DFT results

SnZrCa2O6 in Pmm2, No. 25; PBEsol; unit-cell volume (Z = 1): 136.6 Å³
ScAsTe in Pnma, No. 62; PBEsol; unit-cell volume: 259.1 Å³; number of atoms in the cell: 12
ZrTaNb2 in Fm-3m; MACE-MPA-0 (machine-learned potential); unit-cell volume: 310.6 Å³; number of formula units Z: 4; volume per atom: 19.41 Å³
Ba2ThS3 in P-3m1; PBEsol; unit-cell volume (Z = 1): 165.8 Å³
AgPO3 in Fd-3m; r²SCAN+D3(BJ); unit-cell volume (80 atoms): 766.2 Å³
zinc dichloride in P42/nmc, No. 137; PET-OMAD-S+D3(BJ) (machine-learned potential); unit-cell volume (Z = 2): 135.5 Å³; volume per atom: 22.58 Å³
BiVO8Se2 in P21/c, No. 14; rev-vdW-DF2; unit-cell volume (Z = 8): 1329 Å³
TiSi3VC5 in P3m1; GAM; unit-cell volume: 110.6 Å³; number of atoms in the cell: 10; volume per atom: 11.06 Å³